First-principles data

Calculations on Nb₂LiKS₆ [R3] with PBEsol yield a unit-cell volume (hexagonal axes) of 751.2 Å³ and a number of formula units Z of 3.
Calculations on AlIn₄N₄As [R3m] with SG4 yield a cell volume (hexagonal axes, 30 atoms) of 490.6 Å³.
With r2SCAN, we obtain for Na₂RbAs [Fm3̄m] a unit cell volume (Z = 4) of 419.3 Å³ and a volume per atom of 26.20 Å³.
With MACE-MPA-0 (machine-learned potential), we obtain for gallium tantalate (GaTaO₄) [Pna2₁] a unit cell volume (Z = 4) of 264.1 Å³.